Formula & Space group & Case & Functional & Net magnetic moment [μB/atom] \\
\hline
θ-MnN & I4/mmm & uniaxial strain ∥ [110]: -1.5% & EV93 & 0.0 \\